crystal	symmetry	functional	distance to the next valence band [eV]
Ba2TiSi2O8	P4bm	DFT (r2SCAN)	0.00
Tl3Ca2TaS6	C2/m	r²SCAN+rVV10	1.12
W₂MoSe₆	P3m1	r²SCAN+rVV10	0.17
Ra₃PbS₄	Pmmm	r²SCAN+rVV10	0.19
Na2PdF6	P321	DFT (r2SCAN)	0.00
Ba₃P₆O₆N₈	P-3	DFT (r2SCAN)	0.78
C16H12Cl2HgN4O2	P-1	r²SCAN+rVV10	0.04
Ag₃NbF₈	C222	r²SCAN+rVV10	0.15